DFT results

Compound  Symmetry  Functional  Result
monoclinic Al8Sb2Te9  P2_1  r2SCAN  volume of the conventional unit cell 1211 Å³; number of atoms in the cell 38; volume per atom 31.87 Å³
InSb  -  vdW-DF3-opt2  unit-cell volume 283.9 Å³; number of atoms in the cell 8; volume per atom 35.49 Å³